Within r²SCAN+rVV10, orthorhombic vanadyl trifluoride [Cmc2_1, no. 36] is found to have an E above hull of 12 meV per atom, an energy of cohesion of 4.97 eV per atom and a calculated density of 3.43 g cm⁻³. Experimentally, VOF3 (phase not stated) has a density of 2.459 g/cm³ (293 K, pycnometry). Li3CeAs2 [P-3m1] was studied in r2SCAN meta-GGA, where its E above hull equals 0.0 meV per atom, its energy of cohesion equals 3.56 eV per atom and its calculated density equals 4.56 g cm⁻³. Rb12PaO7 [R-3] was studied in r²SCAN+rVV10, where its E above hull equals 33 meV per atom, its energy of cohesion equals 3.39 eV per atom, its calculated density equals 3.10 g cm⁻³ and its formation energy with SOC equals -1.560 eV per atom. triclinic zinc disulfate [P-1, no. 2] was studied in r2SCAN meta-GGA, where its E above hull equals 0.0 meV per atom, its energy of cohesion equals 4.17 eV per atom and its calculated density equals 3.03 g cm⁻³. Within r2SCAN meta-GGA, monoclinic Na2BaHfF8 [P2/m, no. 10] is found to have an E above hull of 107 meV per atom, an energy of cohesion of 5.17 eV per atom, a calculated density of 4.52 g cm⁻³ and a formation energy with SOC of -3.703 eV per atom. monoclinic Fr2AmF7 [C2/c, no. 15] was studied in r2SCAN meta-GGA, where its E above hull equals 13 meV per atom, its calculated density equals 7.27 g cm⁻³ and its formation energy with SOC equals -3.147 eV per atom. triclinic Rb2SnSe2S [P-1, no. 2] was studied in r²SCAN+rVV10, where its E above hull equals 0.0 meV per atom, its energy of cohesion equals 3.35 eV per atom, its calculated density equals 3.84 g cm⁻³ and its formation energy with SOC equals -1.083 eV per atom. orthorhombic BaYbCo4O7 [Pna2_1, no. 33] was studied in r²SCAN+U, where its E above hull equals 1 meV per atom and its calculated density equals 6.26 g cm⁻³. NaCmSe2 [R-3m] was studied in r²SCAN+rVV10, where its E above hull equals 0.0 meV per atom, its energy of cohesion equals 4.55 eV per atom, its calculated density equals 6.79 g cm⁻³, its total magnetization equals 0.00 μB per formula unit and its formation energy with SOC equals -1.862 eV per atom. monoclinic antimony pentafluoride [C2/c, no. 15] was studied in r²SCAN+rVV10, where its E above hull equals 0.0 meV per atom, its energy of cohesion equals 3.64 eV per atom, its calculated density equals 4.49 g cm⁻³ and its formation energy with SOC equals -2.427 eV per atom. Within r²SCAN+rVV10, triclinic TlZrPS5 [P-1, no. 2] is found to have an E above hull of 0.0 meV per atom, an energy of cohesion of 4.35 eV per atom, a calculated density of 4.01 g cm⁻³ and a formation energy with SOC of -0.921 eV per atom. Within r2SCAN meta-GGA, tetragonal Sr2Ca2Mg [I4/mmm, no. 139] is found to have an E above hull of 40 meV per atom, an energy of cohesion of 1.90 eV per atom and a calculated density of 2.14 g cm⁻³. Within r²SCAN+rVV10, triclinic C6H14Cl5MoN2O2 [P-1, no. 2] is found to have an E above hull of 184 meV per atom, an energy of cohesion of 4.07 eV per atom and a calculated density of 1.97 g cm⁻³. Within r²SCAN+rVV10, monoclinic Cu2SnTe2 [C2/c, no. 15] is found to have an E above hull of 116 meV per atom, an energy of cohesion of 3.39 eV per atom, a calculated density of 6.41 g cm⁻³ and a formation energy with SOC of -0.032 eV per atom. Within r2SCAN meta-GGA, tetragonal K2TaPN4 [I-4, no. 82] is found to have an E above hull of 0.0 meV per atom, an energy of cohesion of 4.98 eV per atom, a calculated density of 4.52 g cm⁻³ and a formation energy with SOC of -0.958 eV per atom. monoclinic KBiP4O12 [P2_1, no. 4] was studied in r2SCAN meta-GGA, where its E above hull equals 0.0 meV per atom, its energy of cohesion equals 5.07 eV per atom, its calculated density equals 3.82 g cm⁻³ and its formation energy with SOC equals -2.219 eV per atom. Within r²SCAN+U, cubic Cs2AgCeBr6 [Fm-3m, no. 225] is found to have an E above hull of 6 meV per atom and a calculated density of 4.37 g cm⁻³. triclinic RuGe4P4 [P1, no. 1] was studied in r2SCAN meta-GGA, where its E above hull equals 34 meV per atom, its energy of cohesion equals 4.19 eV per atom and its calculated density equals 5.24 g cm⁻³. monoclinic Cu(O2)F2 [C2/m, no. 12] was studied in r²SCAN+rVV10, where its E above hull equals 54 meV per atom, its energy of cohesion equals 3.41 eV per atom and its calculated density equals 3.40 g cm⁻³. KLiPa2S5 [I4/mcm] was studied in r2SCAN meta-GGA, where its E above hull equals 0.0 meV per atom, its energy of cohesion equals 5.17 eV per atom, its calculated density equals 5.46 g cm⁻³ and its formation energy with SOC equals -1.845 eV per atom. Within r2SCAN meta-GGA, Ba2LaAg5S6 [C2/m] is found to have an E above hull of 0.0 meV per atom, an energy of cohesion of 4.13 eV per atom and a calculated density of 5.66 g cm⁻³. Within r²SCAN+rVV10, tetragonal C12H28BrN [I-4, no. 82] is found to have an E above hull of 76 meV per atom, an energy of cohesion of 4.10 eV per atom and a calculated density of 1.29 g cm⁻³. monoclinic Rb3K3FeBr8 [C2/m, no. 12] was studied in r²SCAN+U+rVV10, where its E above hull equals 39 meV per atom and its calculated density equals 3.11 g cm⁻³. Within r2SCAN meta-GGA, NaTa(BO3)2 [R-3] is found to have an E above hull of 20 meV per atom, an energy of cohesion of 6.58 eV per atom, a calculated density of 4.89 g cm⁻³ and a formation energy with SOC of -2.735 eV per atom. monoclinic CsCdPbAs2 [C2/m, no. 12] was studied in r²SCAN+rVV10, where its E above hull equals 35 meV per atom, its energy of cohesion equals 2.63 eV per atom, its calculated density equals 6.51 g cm⁻³ and its formation energy with SOC equals -0.350 eV per atom. Within r²SCAN+rVV10, triclinic C8H11N4NaO8 [P-1, no. 2] is found to have an E above hull of 78 meV per atom, an energy of cohesion of 4.84 eV per atom and a calculated density of 1.81 g cm⁻³. Within r²SCAN+rVV10, Rb2KBi2 [C2/c] is found to have an E above hull of 44 meV per atom, an energy of cohesion of 1.99 eV per atom, a calculated density of 4.75 g cm⁻³ and a formation energy with SOC of -0.501 eV per atom. Within r²SCAN+rVV10, rhombohedral Tl2BiInBr6 [R3, no. 146] is found to have an E above hull of 83 meV per atom, an energy of cohesion of 2.71 eV per atom, a calculated density of 5.68 g cm⁻³ and a formation energy with SOC of -0.757 eV per atom. Within r²SCAN+rVV10, orthorhombic SbAsTe3 [Pnma, no. 62] is found to have an E above hull of 31 meV per atom, an energy of cohesion of 2.71 eV per atom, a calculated density of 5.98 g cm⁻³ and a formation energy with SOC of -0.030 eV per atom. Within r²SCAN+rVV10, triclinic ZnIn3AsTe4 [P1, no. 1] is found to have an E above hull of 1 meV per atom, an energy of cohesion of 2.97 eV per atom, a calculated density of 5.70 g cm⁻³ and a formation energy with SOC of -0.442 eV per atom. Within r²SCAN+U, rhombohedral La2ZnMnO6 [R-3, no. 148] is found to have an E above hull of 0.0 meV per atom and a calculated density of 6.95 g cm⁻³. monoclinic Ca3Cu3(AsO4)4 [P2_1/c, no. 14] was studied in r²SCAN+U, where its E above hull equals 0.0 meV per atom and its calculated density equals 4.18 g cm⁻³.